First-principles data

BaRh₂Sb₂ (Pnma) by r2SCAN+rVV10 => bulk elastic modulus 66 GPa
Ca₂PdPt (P4/mmm) by r²SCAN => bulk elastic modulus 71 GPa
Hf₃Pd₅ (P4/mmm) by r²SCAN => bulk elastic modulus 171 GPa
Ga2SiS (I-42d) by HSE => bulk elastic modulus 72 GPa
La₃BeScS₇ (P6₃) by r²SCAN => bulk elastic modulus 57 GPa
Ba₂Pd₂Zn (Immm) by r²SCAN => bulk elastic modulus 39 GPa
AgTi4S8 (C2/m) by r²SCAN => bulk elastic modulus 46 GPa
Lu₃NiGa₅ (P6̄2m) by r²SCAN => bulk elastic modulus 99 GPa